Crystal, Space group, System, Method, Remark, Volume [Å³ per atom]
C2Si3, "Imma, orthorhombic", external pressure of 3 GPa, GFN1-xTB (tight binding), doubtful: it relaxed to a cell whose proportions differ from the given one's by over 8%, 13